1. NiPtFe4 in No. 191: DFT-PBEsol (remark: doubtful) magnetocrystalline anisotropy energy (MAE, easy axis positive) -0.418 meV/atom, uniaxial magnetocrystalline anisotropy constant K_u (positive for easy axis) -5.864 MJ/m³
2. Fm-3m Al(100) on Pm-3m TiTc(110), fit 4: r2SCAN+rVV10 ideal work of separation (W_sep) 4.03 J/m², minimum distance across the interface d_min 2.49 angstrom, interfacial contact potential -0.235 eV
3. ordered Sr0.5Ca1.5Ge in No. 26, valence-band holes: HSE06 + spin-orbit coupling S (900 K, doping 1e+18 cm⁻³) 259 μV K⁻¹, S (900 K, doping 1e+19 cm⁻³) 434 μV K⁻¹, S (900 K, doping 1e+20 cm⁻³) 250 μV K⁻¹, S (900 K, doping 1e+21 cm⁻³) 104 μV K⁻¹
4. CrRbP2SeS6 in No. 5: r2SCAN+rVV10 band center ε_4p − E_VBM of occupied Se states -2.61 eV, n(S 3p) per atom summed over filled states 4.6, band center ε_3p − E_VBM of occupied S states -2.43 eV
5. Cd5OS4 in I-4m2, Cd vacancy, site 4e at 0 0 0.22: r2SCAN with HSE06 band edges (remark: further charges may be stable) ZPL (e⁻ capture at q = +3) 0.88 eV
6. ZnSe/Mg0.8125Zn0.1875S heterojunction grown on GaAs(001): HSE06 + spin-orbit coupling CBM of Mg0.8125Zn0.1875S relative to ZnSe 0.439 eV, VBM of ZnSe relative to Mg0.8125Zn0.1875S 1.402 eV, calculated bandgap of ZnSe 2.318 eV, calculated bandgap of Mg0.8125Zn0.1875S 4.159 eV
7. Sr2FeScO5 in Cmc21: r2SCAN+U and HSE06 (remark: signs depend on the cell's orientation) piezoelectric stress constant (e15) 0.42 C/m², piezoelectric stress constant (e24) -0.30 C/m², piezoelectric stress constant (e31) 0.15 C/m², piezoelectric stress constant (e32) -0.66 C/m², piezoelectric stress constant (e33) 0.50 C/m²
8. MoRbCsSe4 in No. 11: r2SCAN+rVV10 mean net atomic charge of Cs from Bader analysis 0.82 e, mean net atomic charge of Rb from Bader analysis 0.81 e, mean net atomic charge of Mo from Bader analysis 1.32 e, mean net atomic charge of Se from Bader analysis -0.74 e
9. PtHfCa in No. 129: DFT (r2SCAN) lightness in the CIE L*a*b* color space 76, CIELAB a* -5, CIELAB b* 16, CIELAB chroma C* 17
10. Ni2Rh5Pt2 in C2/m: DFT (r2SCAN) Ni 3d projected DOS at the Fermi level (states/eV per Ni atom) 0.90, Rh 4d projected DOS at the Fermi level (states/eV per Rh atom) 1.17, Pt 5d projected DOS at the Fermi level (states/eV per Pt atom) 0.67
11. Pt2CoTi3Si3 in No. 156: DFT (r2SCAN) electronic density of states near the Fermi level (within about 0.2 eV) 0.527 states/eV per atom
12. melt-quenched amorphous Ge–As–Te–Se (17 at.% Ge, 13 at.% As, 27 at.% Te and 43 at.% Se): r2SCAN with HSE06's shift (remark: a learned potential made the glass; this method failed a lab check: Tauc gap, between like materials) calculated E_g (Tauc) 1.123 eV
13. Al2AgCo in No. 67: DFT (r2SCAN) electronic density of states near the Fermi level (within about 0.4 eV) 0.172 states/eV per atom
14. ZnCuAg2Ba2F14 in No. 15: DFT (r2SCAN) shear modulus 22.4 GPa, Young's modulus E 60.2 GPa, negative ratio of transverse to axial strain 0.34, theoretical density 5.41 g/cm3, bulk modulus (K) 61.6 GPa, universal anisotropy index A^U 0.22
15. TeSO4 in No. 9: DFT (r2SCAN) (remark: without LO-TO splitting) highest-frequency Γ mode without LO–TO splitting 1028 1/cm
16. SrFe3P3O12 in No. 74: hybrid DFT (HSE06) calculated minimum direct band gap 1.41 eV